{"compound": "Pnma FeB(110) on P21/c ZrO2(111)", "method": "r2SCAN+rVV10", "remark": "this method failed a lab check: work of separation", "work of separation [J/m^2]": 1.37}
{"compound": "W(110) on KTaO3(110) (cubic perovskite structure)", "method": "r2SCAN+rVV10", "remark": "this method failed a lab check: a work of adhesion's change between two substrates", "work of separation [J/m^2]": 1.74, "adhesion energy Wad (capped at twice the metal's surface energy) [J/m^2]": 1.74, "angle of contact [degrees]": 124}
{"compound": "XeF2(101) on Ga2AsP(100) [zincblende (110)]", "method": "r2SCAN+rVV10", "work of separation [J/m^2]": 2.30, "minimum interfacial distance [Å]": 1.58, "dipole potential step across the interface [eV]": 0.596}
{"compound": "Pca21 HfO2(110) on F-43m VFeSb(110)", "method": "r2SCAN+rVV10", "work of separation [J/m^2]": 1.74, "minimum interfacial distance [Å]": 1.78, "dipole potential step across the interface [eV]": -1.27}
{"compound": "NaTaO3(001) (orthorhombic perovskite type) with a Mo(110) overlayer", "method": "r2SCAN+rVV10", "remark": "this method failed a lab check: a work of adhesion's change between two substrates", "work of separation [J/m^2]": 1.87, "adhesion energy Wad (capped at twice the metal's surface energy) [J/m^2]": 1.87, "angle of contact [degrees]": 116}
{"compound": "hexagonal Co(0001) on rhombohedral GeTe(11-20)", "method": "r2SCAN+rVV10", "remark": "this method failed a lab check: work of separation", "work of separation [J/m^2]": 1.83}
{"compound": "P-3m1 MgI2(0001) on F-43m GaAs(110), fit 3", "method": "r2SCAN+rVV10", "work of separation [J/m^2]": 0.168, "minimum interfacial distance [Å]": 3.82, "dipole potential step across the interface [eV]": -0.124}
{"compound": "NbB(111) on hexagonal Si3N4(10-10)", "method": "r2SCAN+rVV10", "remark": "this method failed a lab check: work of separation", "work of separation [J/m^2]": 3.10}
{"compound": "MgTe2(110) on As2Te3(001)", "method": "r2SCAN+rVV10", "work of separation [J/m^2]": 0.35, "minimum interfacial distance [Å]": 2.83, "dipole potential step across the interface [eV]": 0.36}
{"compound": "ScPd3(100) on TmNiSb(100)", "method": "r2SCAN+rVV10", "remark": "this method failed a lab check: work of separation", "work of separation [J/m^2]": 2.90}
{"compound": "Mg3BN3(10-10) on SrV2O6(101)", "method": "r2SCAN+rVV10", "work of separation [J/m^2]": 1.16, "minimum interfacial distance [Å]": 1.98, "dipole potential step across the interface [eV]": -0.11}
{"compound": "Ag(111) on BaAg5(0001)", "method": "r2SCAN+rVV10", "work of separation [J/m^2]": 2.13, "minimum interfacial distance [Å]": 2.82, "ΔΦ (film relative to the substrate) [eV]": 0.278}
{"compound": "ZrSiO4(100) on Ba2ZnN2(110)", "method": "r2SCAN+rVV10", "work of separation [J/m^2]": 0.585, "minimum interfacial distance [Å]": 2.52, "dipole potential step across the interface [eV]": 0.762}
{"compound": "HoHg(100) on Bi2S3(100)", "method": "r2SCAN+rVV10", "remark": "this method failed a lab check: work of separation", "work of separation [J/m^2]": 0.61}
{"compound": "BaZnF4(010) on YN(100)", "method": "r2SCAN+rVV10", "work of separation [J/m^2]": 0.603, "minimum interfacial distance [Å]": 2.35, "dipole potential step across the interface [eV]": -0.448}
{"compound": "Au(100) on NaN3(01-12)", "method": "r2SCAN+rVV10", "remark": "this method failed a lab check: work of separation", "work of separation [J/m^2]": 0.471}